LDA run on FeCo5Au2N2 (I4/mmm) (remark: doubtful: it includes the strain energy of another functional's geometry) finished: energy of formation = -0.19 eV per atom
r²SCAN+D3 run on TlCr5Se8 (C2/m) (remark: D3 may have made this false) finished: energy of formation = -0.86 eV per atom
r2SCAN run on ordered Pt3In0.5Al0.5 (P4/mmm) finished: energy of formation = -0.58 eV per atom
r2SCAN run on MnGa2Al6 (P-62m) finished: energy of formation = -0.01 eV per atom